Calculated properties

| Crystal | Space group | Case | Theory | Remark | Result |
|---|---|---|---|---|---|
| WGeSi | I4mm | neutral H interstitial, 27-atom cell | GGA-PBEsol | - | electronic density of states near the Fermi level (within about 0.4 eV) 0.192 states/eV per atom |
| AuSb2 | Pa-3 | at 2 GPa | GGA-PBEsol | - | electronic density of states near the Fermi level (within about 0.4 eV) 0.399 states/eV per atom; isotropic shear modulus μ (Hill approximation) 30.37 GPa; modulus of elasticity (Hill average) 82.54 GPa; elastic stiffness coefficient c11 150.9 GPa; elastic stiffness coefficient c12 70.94 GPa; elastic stiffness coefficient c44 25.23 GPa |
| AgAl3 | Cmmm | - | GGA-PBEsol | - | electronic density of states near the Fermi level (within about 0.4 eV) 0.358 states/eV per atom |
| Pd1 Pt1 Se4 | P2/m | neutral H interstitial (Hᵢ), 24-atom cell | r²SCAN | - | electronic density of states near the Fermi level (within about 0.4 eV) 0.348 states/eV per atom |
| Si5 Sn1 | P3̄m1 | substitutional P on the Si site (PSi) (site 3 of 5), 10% P | GGA-PBEsol | - | electronic density of states near the Fermi level (within about 0.4 eV) 0.157 states/eV per atom |
| Ag2 Bi1 Mg2 Sb1 | P4̄m2 | - | LDA | - | electronic density of states near the Fermi level (within about 0.4 eV) 0.184 states/eV per atom; excess enthalpy over a mechanical mixture of F4̄3m MgAgSb and F4̄3m MgAgBi 2.510 meV atom⁻¹ |
| Si8 Ta3 Ti1 | C222 | +2.4% uniaxial strain along [010], other dimensions held | LDA | - | electronic density of states near the Fermi level (within about 0.4 eV) 0.322 states/eV per atom |
| CaCd2 | P6/mmm | - | GGA-PBE | - | electronic density of states near the Fermi level (within about 0.4 eV) 0.590 states/eV per atom |
| TiNbH4 | R-3m | Mn substituting for Ti, 1 in 4 | optB88-vdW | - | electronic density of states near the Fermi level (within about 0.4 eV) 0.356 states/eV per atom; degree of spin polarisation around E_F -16.93 %; total spin moment m_s of the cell 1.091 μB; maximum local spin moment 1.369 μB |
| Ag1 Pb3 | Pm3̄m | - | GGA-PBEsol | - | electronic density of states near the Fermi level (within about 0.4 eV) 0.419 states/eV per atom; isotropic shear modulus μ (Hill approximation) 11.51 GPa; modulus of elasticity (Hill average) 32.30 GPa; highest phonon frequency at q = 0 for the cell used in the calculation 87.76 cm⁻¹; Hill-averaged Poisson ratio 0.403; longitudinal wave velocity of the polycrystalline aggregate 2.489 km/s |
| CoPd3Cu2Sn6 | P-3m1 | - | GGA-PBE | - | electronic density of states near the Fermi level (within about 0.4 eV) 0.550 states/eV per atom |
| Ga13 Ge2 | R3̄m | - | r²SCAN | doubtful | electronic density of states near the Fermi level (within about 0.4 eV) 0.251 states/eV per atom |